DFT results

Formula; Symmetry; Method; Result
DyTaO4; P2/c; r2SCAN meta-GGA; cell volume V (Z = 2) 147.0 Å³
Ta2MnRa3O9; P-3m1; r²SCAN+U; "cell volume V 219.0 Å³; number of atoms in the cell 15"